[r²SCAN+rVV10] amorphous Ge₂₇As₂₃Se₃₁S₁₉ (at.%) (remark: a learned potential made the glass): harmonic heat capacity (100 K) = 0.231 J/(g K), harmonic heat capacity (150 K) = 0.287 J/(g K), harmonic heat capacity (200 K) = 0.317 J/(g K), harmonic heat capacity (250 K) = 0.334 J/(g K), harmonic heat capacity (300 K) = 0.344 J/(g K), harmonic heat capacity (400 K) = 0.355 J/(g K)
[r²SCAN+rVV10] amorphous Ta₂O₅–Bi₂O₃–GeO₂ (47.6 mol% Ta₂O₅, 42.9 mol% Bi₂O₃, 9.5 mol% GeO₂) (remark: a learned potential made the glass): harmonic heat capacity (500 K) = 0.308 J/(g K), harmonic heat capacity (600 K) = 0.317 J/(g K)
[r²SCAN+rVV10] amorphous Si₀.₅₅Al₀.₄₅O₀.₉₂N₀.₅₇ (remark: a learned potential made the glass): harmonic heat capacity (100 K) = 0.209 J/(g K), harmonic heat capacity (150 K) = 0.370 J/(g K), harmonic heat capacity (200 K) = 0.515 J/(g K), harmonic heat capacity (250 K) = 0.637 J/(g K), harmonic heat capacity (300 K) = 0.739 J/(g K), harmonic heat capacity (400 K) = 0.887 J/(g K)
[r²SCAN+rVV10] amorphous Hf46Si39La15 oxide (remark: a learned potential made the glass): harmonic heat capacity (100 K) = 0.148 J/(g K), harmonic heat capacity (150 K) = 0.219 J/(g K), harmonic heat capacity (200 K) = 0.275 J/(g K), harmonic heat capacity (250 K) = 0.319 J/(g K), harmonic heat capacity (300 K) = 0.353 J/(g K), harmonic heat capacity (400 K) = 0.401 J/(g K)
[r²SCAN+rVV10] amorphous ZrO₂–Ta₂O₅–HfO₂ (60.8 mol% ZrO₂, 26.6 mol% Ta₂O₅, 12.7 mol% HfO₂) (remark: a learned potential made the glass): harmonic heat capacity (500 K) = 0.410 J/(g K), harmonic heat capacity (600 K) = 0.425 J/(g K)
[r²SCAN+rVV10] amorphous C₂₃H₂₅Si₅₂ (mass density 2.187 g cm⁻³) (remark: a learned potential made the glass): harmonic heat capacity (100 K) = 0.247 J/(g K), harmonic heat capacity (150 K) = 0.427 J/(g K), harmonic heat capacity (200 K) = 0.587 J/(g K), harmonic heat capacity (250 K) = 0.720 J/(g K), harmonic heat capacity (300 K) = 0.827 J/(g K), harmonic heat capacity (400 K) = 0.980 J/(g K)
[r²SCAN+rVV10] amorphous As₂₅Se₇₀S₅ (at.%) (remark: a learned potential made the glass): harmonic heat capacity (100 K) = 0.231 J/(g K), harmonic heat capacity (150 K) = 0.273 J/(g K), harmonic heat capacity (200 K) = 0.295 J/(g K), harmonic heat capacity (250 K) = 0.306 J/(g K), harmonic heat capacity (300 K) = 0.313 J/(g K), harmonic heat capacity (400 K) = 0.320 J/(g K)
[r²SCAN+rVV10] amorphous As25Sn7Se68 (remark: a learned potential made the glass): harmonic heat capacity (500 K) = 0.303 J/(g K), harmonic heat capacity (600 K) = 0.305 J/(g K)
[r²SCAN+rVV10] amorphous Ge₂₅Sb₂₀Se₅₅ (at.%) (remark: a learned potential made the glass): harmonic heat capacity (500 K) = 0.285 J/(g K), harmonic heat capacity (600 K) = 0.287 J/(g K)
[r²SCAN+rVV10] amorphous H₇N₁₀Si₈₃ (mass density 2.191 g cm⁻³) (remark: a learned potential made the glass): harmonic heat capacity (500 K) = 0.886 J/(g K), harmonic heat capacity (600 K) = 0.915 J/(g K)
[r²SCAN+rVV10] amorphous Si36Al35Hf29 oxynitride with 20% N (remark: a learned potential made the glass): harmonic heat capacity (100 K) = 0.155 J/(g K), harmonic heat capacity (150 K) = 0.248 J/(g K), harmonic heat capacity (200 K) = 0.327 J/(g K), harmonic heat capacity (250 K) = 0.393 J/(g K), harmonic heat capacity (300 K) = 0.445 J/(g K), harmonic heat capacity (400 K) = 0.519 J/(g K)
[r²SCAN+rVV10] amorphous Si₂₃As₁₁Te₈Se₅₈ (at.%) (remark: a learned potential made the glass): harmonic heat capacity (100 K) = 0.215 J/(g K), harmonic heat capacity (150 K) = 0.262 J/(g K), harmonic heat capacity (200 K) = 0.291 J/(g K), harmonic heat capacity (250 K) = 0.309 J/(g K), harmonic heat capacity (300 K) = 0.320 J/(g K), harmonic heat capacity (400 K) = 0.333 J/(g K)
[r²SCAN+rVV10] amorphous HfO₂–Ta₂O₅–Al₂O₃ (75 mol% HfO₂, 18.1 mol% Ta₂O₅, 6.9 mol% Al₂O₃) (remark: a learned potential made the glass): harmonic heat capacity (500 K) = 0.346 J/(g K), harmonic heat capacity (600 K) = 0.359 J/(g K)
[DFT-r2SCAN] Fe₆₈Ta₆B₂₆ glass (at.%) (remark: a learned potential made the glass): harmonic heat capacity (100 K) = 0.198 J/(g K), harmonic heat capacity (150 K) = 0.288 J/(g K), harmonic heat capacity (200 K) = 0.344 J/(g K), harmonic heat capacity (250 K) = 0.381 J/(g K), harmonic heat capacity (300 K) = 0.406 J/(g K), harmonic heat capacity (400 K) = 0.435 J/(g K)
[r²SCAN+rVV10] amorphous Ge26P14Si7Te53 (remark: a learned potential made the glass): harmonic heat capacity (500 K) = 0.263 J/(g K), harmonic heat capacity (600 K) = 0.264 J/(g K)
[DFT-r2SCAN] Fe₇₃Sc₁₃B₁₄ glass (at.%) (remark: a learned potential made the glass): harmonic heat capacity (500 K) = 0.492 J/(g K), harmonic heat capacity (600 K) = 0.499 J/(g K)